Computed values

Task: estimate the r²SCAN result for AlGa2N4Sc in P3m1, no. 156 (-3% biaxial strain in the (0001) plane).
Answer: cell parameter a 3.144 Å, c-axis length 10.68 Å, density 4.856 g/cc, average nearest-neighbor distance ⟨d_NN⟩ 1.923 Å, shortest N–X distance (X in the first shell) 1.872 Å and maximum first-shell bond length around nitrogen 2.135 Å

Task: estimate the PBEsol result for trigonal AgC2N3 in P3121, no. 152 (+3% uniaxial strain along [1-100]) (remark: without LO-TO splitting).
Answer: highest-frequency Γ mode without LO–TO splitting 2375 cm-1

Task: estimate the r²SCAN result for BS3Tl in P21/c, no. 14.
Answer: modulus of elasticity in shear 11.5 GPa, elastic modulus 29.4 GPa, ν 0.28, density 4.68 g/cc, incompressibility K 20.3 GPa and universal anisotropy index (5G_V/G_R + K_V/K_R − 6) 2.9

Q: What does r²SCAN+rVV10 give for C14H16N6NiO4S2 in P-1, no. 2?
A: The elastic constant C44 is 9.8 GPa, the elastic constant C55 is 8.7 GPa, the elastic constant C66 is 9.3 GPa, the elastic constant C14 is -1.7 GPa, the elastic constant C15 is 0.8 GPa and the elastic constant C16 is 5.2 GPa.

Task: estimate the r²SCAN result for shandite-type Pb2Rh3Se2.
Answer: N(E_F) 0.41 per eV per atom

Q: What does r²SCAN+rVV10 give for C13H13NO6 in P-1, no. 2?
A: The calculated direct band gap is 2.25 eV.

Q: What does r²SCAN+rVV10 with HSE06 band edges give for monolayer BiOBr stacked on monolayer Bi2Te3 (remark: this method failed a lab check: barrier for holes)?
A: The hole barrier from the bottom layer into the top layer is 2.330 eV.

Task: estimate the r²SCAN+rVV10 result for Fm-3m Na2O(111) on Cmcm MgTi2O5(001).
Answer: interfacial work of separation 1.12 J/m², closest atomic contact across the interface 2.01 Å and interface dipole (ID) -2.42 eV

Task: estimate the r²SCAN result for Cu2HgS4Sn in Pmn21, no. 31 (at 300 K).
Answer: 50% thermal conductivity accumulation frequency at 100 nm grain size 35 cm-1 and 90% thermal conductivity accumulation frequency at 100 nm grain size 101 cm-1

Q: What does HSE06 give for Al4CoPtRu2 in P4mm, no. 99 (remark: doubtful: it includes the strain energy of another functional's geometry)?
A: The formation energy from the elements is -0.85 eV atom⁻¹.

Q: What does r²SCAN+U and HSE06 give for Tl3TiF6 in Immm (remark: has imaginary modes)?
A: The high-frequency dielectric constant ε_∞ is 2.92, the refr. index is 1.71, the n_max − n_min is 0.066, the reflectivity below the band gap is 0.068, the electronic contribution to the polarizability is 18.3 Å³ per formula unit and the highest longitudinal-optic (LO) polar mode frequency is 559 cm-1.

Task: estimate the r²SCAN result for ClLi in P63mc, no. 186.
Answer: constant-volume specific heat (Cv, 298 K) 1.04 J/(g K)

Q: What does r²SCAN give for Ge4La2Pt3Zn in P-4m2, no. 115?
A: The V_zz(La) is 4.67 ×10²¹ V/m², the asymmetry parameter of the electric field gradient at La is 0.67, the modulus of the lanthanum nuclear quadrupole coupling e²Qq/h is 23.3 MHz, the highest nuclear quadrupole resonance frequency of lanthanum is 4.74 MHz, the V_zz(Zn) is -3.27 ×10²¹ V/m² and the asymmetry parameter of the electric field gradient at Zn is 0.00.

Task: estimate the r²SCAN+rVV10 result for Ca2GaPSb in P21/m, no. 11.
Answer: modulus of the antimony nuclear quadrupole coupling e²Qq/h 192 MHz, highest nuclear quadrupole resonance frequency of antimony 55.9 MHz, V_zz(P) 5.74 ×10²¹ V/m² and asymmetry parameter of the electric field gradient at P 0.44

Task: estimate the r²SCAN+rVV10 result for Al2MgSe2Te2 in P1, no. 1.
Answer: elastic constant C11 50.1 GPa, elastic constant C12 22.7 GPa, elastic constant C13 31.4 GPa, elastic constant C22 50.6 GPa, elastic constant C23 30.5 GPa and elastic constant C33 51.1 GPa

Task: estimate the HSE06 result for a (111)-oriented surface of AlBa2O6Sb in Fm-3m, no. 225 (terminated by half a plane of Al, with BaO3 beneath, from the bulk band edges).
Answer: valence band maximum below the vacuum level 5.22 eV

Task: estimate the r²SCAN result for C3Ta4Zn3Zr2 in C2/c, no. 15.
Answer: N(E_F) 0.44 per eV per atom

Task: estimate the r²SCAN result for Ba6Nb4O18Sn in R-3m, no. 166 (at 600 K).
Answer: cutoff frequency for 50% of the phonon heat transport 48 cm-1 and cutoff frequency for 90% of the phonon heat transport 296 cm-1

Task: estimate the r²SCAN shifted to the HSE06 gap result for GeLi2Mg3Si in R3m, no. 160.
Answer: calculated offset of the absorption onset above the band gap 0.92 eV, threshold energy for direct absorption of 10 per micrometer 2.04 eV, absorption coefficient at 589 nm from direct transitions 11 per μm and photovoltaic efficiency limit of a 0.5 μm film from direct optical transitions 4.1 %

Q: What does DD-PBE0 give for InAlN2 in P3m1 (+0.5% biaxial strain in the (11-20) plane)?
A: The calculated bandgap energy is 1.99 eV.
Experiment gives Al0.5In0.5N (alloy, wurtzite, P63mc) an optical gap of 2.56 eV (film, sputtered on sapphire, degenerate n-type 10^20-10^21 cm-3, Burstein-Moss shifted).

Q: What does LDA give for a (001)-oriented surface of CCoLa in P21/c, no. 14 (11.1 Å film)?
A: The surface energy σ is 1.62 J/m².

Task: estimate the B3PW91 result for CaO6SnY2 in R3, no. 146 (+4.5% biaxial strain in the (10-10) plane, other dimensions held).
Answer: calculated direct band gap 5.156 eV

Q: What does r²SCAN+rVV10 with HSE06 band edges give for monolayer MoSSe (S side down) on Pb(111) (remark: this method failed a lab check: a barrier's change between two contacts, against spectra)?
A: The n-type Schottky barrier height is 0.242 eV and the p-type Schottky barrier height is 1.71 eV.

Task: estimate the HSE06+BSE result for α-O5V2 (+0.75% shear strain between [010] and [100]).
Answer: lowest direct exciton binding energy 1.207 eV and energy of the first bright exciton 2.986 eV

Q: What does r²SCAN give for CaMnP2Ru in I-4m2, no. 119?
A: The cell volume per atom is 15.7 Å3/atom.

Q: What does r²SCAN+rVV10 give for Se6Sr5Y in C2/m, no. 12?
A: The width of the photon-energy range with hyperbolic dispersion is 0.00 eV and the mean ε2 over 800–2500 nm (interband only, no Drude term) is 0.28.

Q: What does r²SCAN+U give for GeNiO6Pt in P-31c, no. 163?
A: The net spin moment is 0.44 Bohr magnetons per atom.

Task: estimate the r²SCAN result for ZrMo6S8 in P1.
Answer: modulus of elasticity in shear 33 GPa and elastic modulus 90 GPa

Q: What does r²SCAN with HSE06 band edges give for O-terminated diamond(111) covered by Nb3Ge (remark: this method failed its lab check)?
A: The n-type Schottky barrier height is 3.65 eV and the p-type Schottky barrier height is 1.65 eV.

Task: estimate the r²SCAN+rVV10 result for Bi2ZnZr in P4/nmm, no. 129.
Answer: formation energy from the elements -0.10 eV atom⁻¹

Task: estimate the r²SCAN result for EuF10K5Li2 in Pnma, no. 62.
Answer: electron density-of-states effective mass 22 mₑ, N_c at 300 K 2.6e+21 per cm³, energy separation to the next conduction band of the same spin 0.00 eV, E_CBM(opposite spin) − E_CBM 3.74 eV, density of states effective mass of holes 42 mₑ and VB effective density of states at 300 K 6.9e+21 per cm³

Q: What does r²SCAN give for CoFeMgP2 in I-4m2, no. 119?
A: The plasma energy is 3.62 eV, the root-mean-square Fermi velocity is 4.63 ×10⁵ m/s, the ρλ is 17.7 ×10⁻¹⁶ Ω m², the ω_p,min is 3.56 eV, the ω_p,max is 3.74 eV and the ρ × λ (best axis) is 16.4 ×10⁻¹⁶ Ω m².